Calculated properties

Task: estimate the Boltzmann equation in r²SCAN, with Ga's mass set to 27 result for BaGa2O4 [P63, #173] (temperature: 300, mass of: Ga, mass: 27.0).
Answer: average phonon linewidth-to-frequency ratio at 300 K from the r2SCAN Boltzmann transport equation with the mass of one element modified 4.44 %, share of κ_lat due to interband phonon tunnelling at 300 K (r2SCAN, Boltzmann equation, mass substitution on one element) 53.69 %, r2SCAN BTE 4ph share of heat-carrying phonon scattering at T = 300 K with mass substitution on one element 20.9 % and κ-weighted median phonon MFP at 300 K with mass substitution on one element (Boltzmann transport, r2SCAN meta-GGA) 14.3 nm